formula, space group, case, theory, surface energy [J/m2]
Au₃Cu intermetallic, I4/mmm, "(100) slab, 7.9 Å thin film", DFT-PBEsol, 1.3